Se₈₀Si₁₄Ga₆ glass by a learned potential → ρ 3.775 g cm⁻³, atomic number density 31.884 atoms/nm³, ⟨CN⟩ 2.420
Ir₄Fe₃ (space group I4/mmm) by r²SCAN → mass density 16.60 g cm⁻³, energy above the lowest-energy combination of other phases 140 meV atom⁻¹, atomisation energy per atom 6.11 eV per atom, density of states at the Fermi level 0.84 per eV per atom